At the r²SCAN+rVV10 level, P2 Se1 (space group P2_1/m) shows an energy of formation of -0.02 eV/atom. According to PET-OMat-S (machine-learned potential), Cu5 Pd2 Pt1 (space group Cmmm) has an energy of formation of -0.12 eV/atom.